Computed values

* Sb2O3 (P-421c): DFT-r2SCAN unit cell volume 344.1 Å³, number of atoms in the cell 20